Calculated properties

crystal; system; functional; RPBE adsorption energy of N [eV]
WC-type tungsten mononitride; (0001) surface plane; RPBE; -1.44